First-principles data

| Crystal | Symmetry | System | Method | Full width at half-maximum (FWHM) of the defect-related PL band at 300 K [eV] | Defect electron-phonon coupling strength (Huang-Rhys S) |
|---|---|---|---|---|---|
| Hf2CN4 | P-3m1, trigonal | Sb_Hf defect | the study of a defect (r2SCAN, along one configuration coordinate) | 0.56 | 11.3 |
| ordered Sb2Se2.625S0.375 | P-1, triclinic | Ge_Se defect | the study of a defect (r2SCAN+rVV10, along one configuration coordinate) | 0.33 | 29.0 |
| realgar (As4S4) | - | Ru_As defect | the study of a defect (r2SCAN+rVV10, along one configuration coordinate) | 0.29 | 8.6 |
| WZn2O4 | C2/c, monoclinic | Ir_W defect | the study of a defect (r2SCAN, along one configuration coordinate) | 0.45 | 11.6 |